Simulation summary

crystal	symmetry	system	functional	cutoff frequency for 50% of the phonon heat transport in 100 nm grains [cm^-1]	cutoff frequency for 90% of the phonon heat transport in 100 nm grains [cm^-1]
ScHfTaO6	P4_2nm	temperature: 300 K	r2SCAN meta-GGA	92	253
Na3Mg(CO3)(PO4)	P2_1/m	temperature: 300 K	r2SCAN meta-GGA	71	222